First-principles data

At the PBE+U level, orthorhombic manganese bismuth vanadium oxide Mn2BiVO6 (#63) shows a unit cell volume (40 atoms) of 600.8 Å³.
According to DFT (PBEsol), orthorhombic As1 Au3 O6 (#65) has a unit cell volume (20 atoms) of 255.4 Å³.
At the r2SCAN meta-GGA level, trigonal Ta-W-Ru compound Ta3W2Ru (#156) shows a unit cell volume (6 atoms) of 98.47 Å³ and a volume per atom of 16.41 Å³.
According to DFT (PBEsol), rhombohedral sodium indium oxide NaInO2 (#166) has a unit cell volume (hexagonal axes, 12 atoms) of 149.1 Å³.
According to r2SCAN meta-GGA, monoclinic titanium hafnium molybdenum carbide Ti2HfMoC4 (#12) has a unit cell volume (Z = 2) of 171.3 Å³ and a volume per atom of 10.71 Å³.
According to r2SCAN meta-GGA, tetragonal Sc-Zr-Cu compound ScZr2Cu2 (#127) has a unit cell volume of 186.6 Å³ and a number of atoms in the cell of 10.
According to PET-OMATPES (a learned potential that was trained on r²SCAN), at its own relaxed structure and not DFT's, CrB-type ScSi has a unit cell volume of 145.2 Å³ and a number of formula units Z of 4.
At the r²SCAN+rVV10 level, tetragonal Ca-Cd-Pb compound Ca4Cd3Pb (#139) shows a unit cell volume (Z = 2) of 442.1 Å³.
According to r²SCAN+D3(BJ), hexagonal F1 I2 La1 (#194) has a unit cell volume of 250.0 Å³ and a number of formula units Z of 2.
At the r2SCAN meta-GGA level, μ-Ta7Ni6 shows a unit cell volume (hexagonal axes) of 555.8 Å³, a number of formula units Z of 3 and a volume per atom of 14.25 Å³.
At the PET-OMAD-S (machine-learned potential) level, tetragonal As1 Ga2 In2 Sb3 (#99) shows a unit cell volume of 194.8 Å³ and a number of formula units Z of 1.
According to DFT-LDA, orthorhombic Ta-Rh-Ir-Al compound TaRhIrAl (#47) has a unit cell volume of 58.24 Å³, a number of atoms in the cell of 4 and a volume per atom of 14.56 Å³.
At the DFT (PBEsol) level, Y10TiB16O3 (P-3m1) shows a unit cell volume of 352.8 Å³, a number of formula units Z of 1 and a volume per atom of 11.76 Å³.
According to GFN1-xTB (tight binding), Be4HgTe5 (I-4m2) has a unit cell volume (20 atoms) of 466.7 Å³.
At the DFT (PBEsol) level, Sn3SeTe2 (I4/mmm) shows a unit cell volume of 354.5 Å³ and a number of atoms in the cell of 12.
At the r²SCAN+SOC level, hexagonal calcium gold germanide CaAuGe (#194) shows a unit cell volume of 133.1 Å³ and a number of atoms in the cell of 6.
According to rev-vdW-DF2, AlB2-type ZrB2 has a unit cell volume (Z = 1) of 30.66 Å³.
At the r²SCAN+D3(BJ) level, rhombohedral zinc oxide ZnO (#166) shows a unit cell volume (hexagonal axes, 6 atoms) of 58.06 Å³.
According to DFT (PBEsol), hexagonal lithium nickel nitride Li2NiN (#191) has a unit cell volume of 42.52 Å³, a number of formula units Z of 1 and a volume per atom of 10.63 Å³.
According to LAK, CaRhSi (P4/nmm) has a unit cell volume (Z = 2) of 119.2 Å³.
At the r2SCAN meta-GGA level, tetragonal Y-Ga-Sn compound Y5Ga2Sn (#140) shows a unit cell volume of 855.0 Å³ and a number of formula units Z of 4.
At the r2SCAN meta-GGA level, monoclinic Ca2 F1 Ga2 Ge1 In1 O12 Si2 (#11) shows a unit cell volume of 499.0 Å³, a number of atoms in the cell of 42 and a volume per atom of 11.88 Å³.
According to r2SCAN meta-GGA, tetragonal lithium niobium oxide LiNb3O8 (#113) has a unit cell volume of 276.0 Å³ and a number of atoms in the cell of 24.
According to MS1, cubic copper nickel antimonide CuNiSb (#216) has a unit cell volume of 189.6 Å³, a number of atoms in the cell of 12 and a volume per atom of 15.80 Å³.
At the DFT (PBE) level, 1T-LiTiS2 shows a unit cell volume of 63.64 Å³, a number of atoms in the cell of 4 and a volume per atom of 15.91 Å³.
At the PBE+D2 level, tetragonal Fe-Ru compound FeRu (#123) (remark: doubtful) shows a unit cell volume of 23.36 Å³ and a number of atoms in the cell of 2.
At the PET-OMat-S (machine-learned potential) level, YCu3AgZn2 (Fmm2) shows a unit cell volume (Z = 4) of 442.4 Å³.
According to vdW-DF-cx, CsOH (Cmc21) has a unit cell volume (12 atoms) of 213.8 Å³ and a volume per atom of 17.82 Å³.
At the DFT (PBEsol) level, cubic Pt-Cu-Ni compound PtCuNi (#216) shows a unit cell volume of 170.8 Å³ and a number of formula units Z of 4.
According to DFT (PBE), monoclinic Al1 Li1 O4 Si1 (#7) has a unit cell volume (14 atoms) of 167.3 Å³ and a volume per atom of 11.95 Å³.
According to DFT (PBE), orthorhombic cesium platinum selenide Cs2Pt3Se4 (#69) has a unit cell volume of 1131 Å³ and a number of formula units Z of 4.
According to DFT (PBEsol), tetragonal Hf-Pd-Cu compound HfPdCu (#129) has a unit cell volume (Z = 2) of 94.16 Å³.